Rb$_5$As$_2$Br$_2$ (Cmce) was studied in r2SCAN+rVV10, where its enthalpy of formation equals -1.17 eV/atom. The C$_{\mathrm{i}}$ defect in aluminum-magnesium-oxygen glass (28.6 at.% Al, 14.3 at.% Mg and 57.1 at.% O) was studied in HSE06 (remark: this method failed its lab check; a learned potential made the glass), where its site-to-site spread (1σ) of the (+2/0) transition level above the valence band maximum equals 0.32 eV, its site-to-site spread (1σ) of the (+1/-1) transition level above the valence band maximum equals 0.28 eV, its site-to-site spread (1σ) of the (-1/-3) transition level above the valence band maximum equals 0.37 eV and its site-to-site spread (1σ) of the (+2/-1) transition level above the valence band maximum equals 0.23 eV.